First-principles data

baddeleyite-type NbON, C_N / r²SCAN with HSE06 band edges (remark: further charges may be stable) / zero-phonon transition energy for electron capture by the q = 0 defect 1.66 eV / lattice relaxation energy for electron capture by the 0 charge state 0.38 eV / average phonon energy ⟨ħω⟩ for electron trapping at a defect of charge 0 64 meV / emission peak energy for radiative electron capture in charge state 0 1.28 eV
PtN2 in Pa-3, H_i / r²SCAN with HSE06 band edges / zero-phonon transition energy for hole capture by the q = 0 defect 1.29 eV / lattice reorganization energy λ (h⁺ capture, initial q = 0) 0.31 eV / PL peak position for radiative hole capture by the 0 charge state 0.97 eV / photoluminescence linewidth at 300 K for recombination of a valence-band hole with the defect in charge state 0 0.38 eV
NaHf2(AsO4)3 in R-3c, Al_Hf / r²SCAN with HSE06 band edges (remark: further charges may be stable) / zero-phonon transition energy for electron capture by the q = 0 defect 4.52 eV / lattice relaxation energy for electron capture by the 0 charge state 1.42 eV / average phonon energy ⟨ħω⟩ for electron trapping at a defect of charge 0 70 meV / lower bound on the Huang–Rhys factor S for electron capture in charge state 0 20.3 / classical energy barrier to non-radiative electron capture by the defect in charge state 0 1.70 eV / emission peak energy for radiative electron capture in charge state 0 3.10 eV
Y6SeO12 in R-3, Ca_Y / r²SCAN with HSE06 band edges / zero-phonon transition energy for electron capture by the q = 0 defect 2.68 eV / lattice relaxation energy for electron capture by the 0 charge state 1.15 eV / average phonon energy ⟨ħω⟩ for electron trapping at a defect of charge 0 51 meV / lower bound on the Huang–Rhys factor S for electron capture in charge state 0 22.5 / classical energy barrier to non-radiative electron capture by the defect in charge state 0 0.51 eV / emission peak energy for radiative electron capture in charge state 0 1.53 eV
zeta-Nb2O5, F_O, crystallographic site 8f, atomic coordinates (0.11, 0.45, 0.97) / DD-RSH-CAM (remark: further charges may be stable) / zero-phonon transition energy for hole capture by the q = 0 defect 4.09 eV / lattice reorganization energy λ (h⁺ capture, initial q = 0) 0.95 eV / average vibrational quantum for hole capture by a center of charge 0 93 meV / lower limit on the Huang–Rhys factor for hole capture by a center of charge 0 10.2 / crossing-point barrier for nonradiative multiphonon hole capture by the center in charge state 0 2.61 eV / PL peak position for radiative hole capture by the 0 charge state 3.14 eV
Rb3Pr3P4S16 in P-1, Pr_Rb, 2i position, fractional coordinates 0.23, 0.42, 0.65 / r²SCAN+rVV10 with HSE06 band edges (remark: further charges may be stable) / zero-phonon transition energy for hole capture by the q = 0 defect 1.90 eV / lattice reorganization energy λ (h⁺ capture, initial q = 0) 1.34 eV / average vibrational quantum for hole capture by a center of charge 0 18 meV / crossing-point barrier for nonradiative multiphonon hole capture by the center in charge state 0 0.06 eV
Sr6ZrO8 in Fm-3m, Li on Sr's site / r²SCAN with HSE06 band edges / zero-phonon transition energy for electron capture by the q = 0 defect 4.13 eV / lattice relaxation energy for electron capture by the 0 charge state 1.14 eV / average phonon energy ⟨ħω⟩ for electron trapping at a defect of charge 0 44 meV / lower bound on the Huang–Rhys factor S for electron capture in charge state 0 25.6 / classical energy barrier to non-radiative electron capture by the defect in charge state 0 1.97 eV / emission peak energy for radiative electron capture in charge state 0 2.99 eV
scheelite-type CaMoO4, Nb_Mo / r²SCAN with HSE06 band edges (remark: further charges may be stable) / zero-phonon transition energy for electron capture by the q = 0 defect 3.43 eV / lattice relaxation energy for electron capture by the 0 charge state 1.16 eV / average phonon energy ⟨ħω⟩ for electron trapping at a defect of charge 0 57 meV / lower bound on the Huang–Rhys factor S for electron capture in charge state 0 20.5 / classical energy barrier to non-radiative electron capture by the defect in charge state 0 1.11 eV / emission peak energy for radiative electron capture in charge state 0 2.27 eV
CuAu-ordered InGaP2 in P-4m2, P on In's site / DD-RSH-CAM / zero-phonon transition energy for hole capture by the q = +1 defect 1.07 eV / lattice reorganization energy λ (h⁺ capture, initial q = +1) 0.32 eV / average vibrational quantum for hole capture by a center of charge +1 33 meV / lower limit on the Huang–Rhys factor for hole capture by a center of charge +1 9.7 / crossing-point barrier for nonradiative multiphonon hole capture by the center in charge state +1 0.45 eV / PL peak position for radiative hole capture by the +1 charge state 0.75 eV
hexagonal Y2O3 in P-3m1, La_Y / r²SCAN with HSE06 band edges / zero-phonon transition energy for electron capture by the q = +1 defect 5.21 eV / lattice relaxation energy for electron capture by the +1 charge state 1.55 eV / average phonon energy ⟨ħω⟩ for electron trapping at a defect of charge +1 45 meV / lower bound on the Huang–Rhys factor S for electron capture in charge state +1 34.7 / classical energy barrier to non-radiative electron capture by the defect in charge state +1 2.17 eV / emission peak energy for radiative electron capture in charge state +1 3.67 eV
KBaYSi2O7 in P21/c, V_K / r²SCAN with HSE06 band edges (remark: further charges may be stable) / zero-phonon transition energy for electron capture by the q = 0 defect 5.10 eV / lattice relaxation energy for electron capture by the 0 charge state 1.43 eV / average phonon energy ⟨ħω⟩ for electron trapping at a defect of charge 0 67 meV / lower bound on the Huang–Rhys factor S for electron capture in charge state 0 21.3 / classical energy barrier to non-radiative electron capture by the defect in charge state 0 2.34 eV / emission peak energy for radiative electron capture in charge state 0 3.66 eV
MgZnTe2 in I-42d, Sm on Zn's site / r²SCAN+rVV10 with HSE06 band edges (remark: further charges may be stable) / zero-phonon transition energy for hole capture by the q = 0 defect 2.25 eV / lattice reorganization energy λ (h⁺ capture, initial q = 0) 0.17 eV / average vibrational quantum for hole capture by a center of charge 0 24 meV / lower limit on the Huang–Rhys factor for hole capture by a center of charge 0 7.1 / crossing-point barrier for nonradiative multiphonon hole capture by the center in charge state 0 6.35 eV / PL peak position for radiative hole capture by the 0 charge state 2.08 eV
Ca3Al3NbSi2O14 in P321, Pr on Ca's site / r²SCAN with HSE06 band edges (remark: further charges may be stable) / zero-phonon transition energy for hole capture by the q = 0 defect 4.24 eV / lattice reorganization energy λ (h⁺ capture, initial q = 0) 1.20 eV / average vibrational quantum for hole capture by a center of charge 0 72 meV / lower limit on the Huang–Rhys factor for hole capture by a center of charge 0 16.7 / crossing-point barrier for nonradiative multiphonon hole capture by the center in charge state 0 1.94 eV / PL peak position for radiative hole capture by the 0 charge state 3.04 eV
In3AsSe6 in P-1, V_Se, 2i position, fractional coordinates 0.26, 0.95, 0.09 / r²SCAN+rVV10 with HSE06 band edges (remark: further charges may be stable) / zero-phonon transition energy for electron capture by the q = +1 defect 1.06 eV / lattice relaxation energy for electron capture by the +1 charge state 0.55 eV / average phonon energy ⟨ħω⟩ for electron trapping at a defect of charge +1 14 meV / lower bound on the Huang–Rhys factor S for electron capture in charge state +1 40.2 / classical energy barrier to non-radiative electron capture by the defect in charge state +1 0.12 eV / emission peak energy for radiative electron capture in charge state +1 0.51 eV
MgScGaO4 in Imma, V_Sc / r²SCAN with HSE06 band edges / zero-phonon transition energy for electron capture by the q = -2 defect 1.90 eV / lattice relaxation energy for electron capture by the -2 charge state 1.05 eV / average phonon energy ⟨ħω⟩ for electron trapping at a defect of charge -2 60 meV / lower bound on the Huang–Rhys factor S for electron capture in charge state -2 17.5 / classical energy barrier to non-radiative electron capture by the defect in charge state -2 0.17 eV / emission peak energy for radiative electron capture in charge state -2 0.85 eV
perovskite YScO3, F_O, Wyckoff site 4c, atomic coordinates 0.44, 0.25, 0.63 / r²SCAN with HSE06 band edges (remark: further charges may be stable) / zero-phonon transition energy for hole capture by the q = 0 defect 5.60 eV / lattice reorganization energy λ (h⁺ capture, initial q = 0) 0.95 eV / average vibrational quantum for hole capture by a center of charge 0 70 meV / lower limit on the Huang–Rhys factor for hole capture by a center of charge 0 13.5 / crossing-point barrier for nonradiative multiphonon hole capture by the center in charge state 0 5.72 eV / PL peak position for radiative hole capture by the 0 charge state 4.66 eV